DFT results

| Compound | Symmetry | Functional | Remark | Result |
|---|---|---|---|---|
| strontium orthogermanate | I4/mmm | r²SCAN+U | - | total magnetic moment per formula unit 0.00 μB |
| Sc2Te3 | R-3c | r2SCAN | - | net moment per formula unit 0.00 μB |
| Co₈Ge | I4/mmm | r2SCAN | - | magnetic moment 14.20 μB per formula unit |
| C₂₂H₁₈CuN₁₀O₁₄S₄ | P1̄ | r²SCAN+rVV10 | - | net moment per formula unit 1.00 μB |
| CeCdPO | R-3m | PBEsol | another spin order may be lower | total spin moment 0.98 μB/formula unit |
| Zn₄Be₁₃S₁₆ | C2 | r2SCAN | - | total magnetic moment per formula unit 0.00 μB |
| Nd2FeCrO6 | P4/mmm | r²SCAN+rVV10 | another spin order may be lower | total magnetization per formula unit 13.62 μ_B |
| Pb₂Ti₃O₈ | Cmc2₁ | r2SCAN | - | total spin moment 0.00 μB per formula unit |
| Ru₇Ge | Cmmm | r2SCAN | - | magnetic moment 0.00 μB per formula unit |
| Al₂VO₄ | Imma | r²SCAN+U | - | net moment per formula unit 0.00 μB |
| Hg₂CdSe₃ | Imm2 | r²SCAN+rVV10 | - | total spin moment per formula unit 0.00 μB |
| USbSe | P4/nmm | r²SCAN+rVV10 | - | total magnetic moment 2.80 μB/formula unit |
| CaCo2F6 | P-31m | r²SCAN+U | - | magnetic moment 6.00 μB/formula unit |
| Ba₈Zn₇Tc(CO₃)₈F₁₆ | Pm | r2SCAN | the magnetic order is undecided | magnetic moment per formula unit 3.00 μB |
| Co₂Pd₉Pt | P4/mmm | r2SCAN | - | total spin moment 7.50 μB/formula unit |
| Y₂VO₅ | C2/c | HSE06 | the magnetic order is undecided | net magnetic moment 1.00 μB/formula unit |